| formula | symmetry | functional | result |
|---|---|---|---|
| CaIr2In3 | Cmcm | r2SCAN meta-GGA | convex hull distance ΔE_hull 51 meV atom⁻¹; atomization energy per atom 4.32 eV per atom; total DOS at the Fermi energy 0.53 per eV per atom; bare linear specific-heat coefficient γb 7.50 mJ/(mol K²); D_calc 10.07 g/cm^3; E_form (SOC) -0.389 eV per atom |
| orthorhombic Sr₂AuSi₃ | Fmmm | r2SCAN meta-GGA | convex hull distance ΔE_hull 0.0 meV atom⁻¹; atomization energy per atom 4.19 eV per atom; total DOS at the Fermi energy 0.11 per eV per atom; bare linear specific-heat coefficient γb 1.62 mJ/(mol K²); D_calc 5.36 g/cm^3; E_form (SOC) -0.705 eV per atom |
| monoclinic Tl₃InCr₂Se₆ | C2/m | r²SCAN+rVV10 | convex hull distance ΔE_hull 21 meV atom⁻¹; atomization energy per atom 3.47 eV per atom; total DOS at the Fermi energy 0.05 per eV per atom; bare linear specific-heat coefficient γb 1.3 mJ/(mol K²); D_calc 7.44 g/cm^3; E_form (SOC) -0.647 eV per atom |
| rhombohedral Sc₂InSe | R3̄m | r2SCAN meta-GGA | convex hull distance ΔE_hull 63 meV atom⁻¹; atomization energy per atom 4.38 eV per atom; total DOS at the Fermi energy 0.57 per eV per atom; bare linear specific-heat coefficient γb 5.40 mJ/(mol K²); D_calc 5.26 g/cm^3 |
| orthorhombic Y₂NiGa₃ | Pmm2 | r2SCAN meta-GGA | convex hull distance ΔE_hull 34 meV atom⁻¹; atomization energy per atom 4.27 eV per atom; total DOS at the Fermi energy 0.50 per eV per atom; bare linear specific-heat coefficient γb 7.02 mJ/(mol K²); D_calc 6.34 g/cm^3 |
| tetragonal Mg₂NiIr | P4/mmm | r2SCAN meta-GGA | convex hull distance ΔE_hull 67 meV atom⁻¹; atomization energy per atom 4.05 eV per atom; total DOS at the Fermi energy 0.37 per eV per atom; bare linear specific-heat coefficient γb 3.52 mJ/(mol K²); D_calc 8.71 g/cm^3; E_form (SOC) -0.233 eV per atom |
| tetragonal LaCo₂SnSb | P4/nmm | r2SCAN meta-GGA | convex hull distance ΔE_hull 197 meV atom⁻¹; atomization energy per atom 4.26 eV per atom; total DOS at the Fermi energy 0.74 per eV per atom; bare linear specific-heat coefficient γb 8.75 mJ/(mol K²); D_calc 8.26 g/cm^3; E_form (SOC) -0.417 eV per atom |
| trigonal Ba₃Fe₂TcO₉ | P3̄m1 | r²SCAN+U | convex hull distance ΔE_hull 0.0 meV atom⁻¹; total DOS at the Fermi energy 0.29 per eV per atom; bare linear specific-heat coefficient γb 10.2 mJ/(mol K²); D_calc 6.48 g/cm^3 |
| Pd5Pt6Cu | Immm | r2SCAN meta-GGA | convex hull distance ΔE_hull 13 meV atom⁻¹; atomization energy per atom 4.93 eV per atom; total DOS at the Fermi energy 1.61 per eV per atom; bare linear specific-heat coefficient γb 45.5 mJ/(mol K²); D_calc 16.49 g/cm^3; E_form (SOC) -0.063 eV per atom |
| La3PS2 | Immm | r²SCAN+rVV10 | convex hull distance ΔE_hull 0.0 meV atom⁻¹; atomization energy per atom 6.03 eV per atom; total DOS at the Fermi energy 0.41 per eV per atom; bare linear specific-heat coefficient γb 5.82 mJ/(mol K²); D_calc 5.44 g/cm^3 |
| TaV5Mn6 | Cmmm | r2SCAN meta-GGA | convex hull distance ΔE_hull 44 meV atom⁻¹; atomization energy per atom 4.39 eV per atom; total DOS at the Fermi energy 0.59 per eV per atom; bare linear specific-heat coefficient γb 16.6 mJ/(mol K²); D_calc 7.86 g/cm^3; E_form (SOC) -0.166 eV per atom |
| tetragonal PaCo₂Ir | P4/mmm | r2SCAN meta-GGA | convex hull distance ΔE_hull 77 meV atom⁻¹; atomization energy per atom 6.15 eV per atom; total DOS at the Fermi energy 0.53 per eV per atom; bare linear specific-heat coefficient γb 4.96 mJ/(mol K²); D_calc 15.03 g/cm^3; E_form (SOC) -0.439 eV per atom |
| tetragonal Sr₆As₃O₂ | I4/mmm | r²SCAN+rVV10 | convex hull distance ΔE_hull 72 meV atom⁻¹; atomization energy per atom 4.33 eV per atom; total DOS at the Fermi energy 0.50 per eV per atom; bare linear specific-heat coefficient γb 13.0 mJ/(mol K²); D_calc 4.42 g/cm^3 |
| Pd4Au3Ga | I4/mmm | r2SCAN meta-GGA | convex hull distance ΔE_hull 15 meV atom⁻¹; atomization energy per atom 3.98 eV per atom; total DOS at the Fermi energy 0.16 per eV per atom; bare linear specific-heat coefficient γb 3.04 mJ/(mol K²); D_calc 14.3 g/cm^3; E_form (SOC) -0.298 eV per atom |
| monoclinic Sc₈AuGa₂ | C2/m | r2SCAN meta-GGA | convex hull distance ΔE_hull 96 meV atom⁻¹; atomization energy per atom 4.15 eV per atom; total DOS at the Fermi energy 0.71 per eV per atom; bare linear specific-heat coefficient γb 18.5 mJ/(mol K²); D_calc 4.78 g/cm^3; E_form (SOC) -0.405 eV per atom |
| tetragonal YPtZnGe₂ | I4̄m2 | r2SCAN meta-GGA | convex hull distance ΔE_hull 49 meV atom⁻¹; atomization energy per atom 4.53 eV per atom; total DOS at the Fermi energy 0.20 per eV per atom; bare linear specific-heat coefficient γb 2.35 mJ/(mol K²); D_calc 9.14 g/cm^3; E_form (SOC) -0.707 eV per atom |